First-principles data

Formula & Space group & Case & Functional & Remark & Result & measured \\
\hline
YbIn$_{2}$P$_{2}$ & R-3m & - & r2SCAN & - & ε$_{2}$^inter(0.5 eV) 7.4; ε$_{2}$^inter(0.75 eV) 8.2; ε$_{2}$^inter(1 eV) 9.6; ε$_{2}$^inter(1.25 eV) 9.5; ε$_{2}$^inter(1.5 eV) 4.7; ε$_{2}$^inter(2 eV) 3.7 & - \\
pyrochlore Lu$_{2}$V$_{2}$O$_{7}$ & Fd-3m & at 8 GPa & HSE06 & - & net magnetization 0.18 μB/atom & Lu2V2O7 (pyrochlore, Fd-3m) at ambient pressure: saturation moment per atom 0.169 μB (4.2 K) \\
SrIn$_{2}$N$_{2}$ & P6$_{3}$/mmc & neutral In vacancy (VIn), 40-atom cell & HLE17 & doubtful: the moment doesn't fit the electron count, so bands are partly filled on this k-mesh & total spin magnetic moment of the cell 1.188 μB; maximum local spin moment 0.315 μB & - \\
CrPSe$_{3}$S & C2/m & - & r2SCAN+rVV10 & - & K$_{0}$ 31 GPa & - \\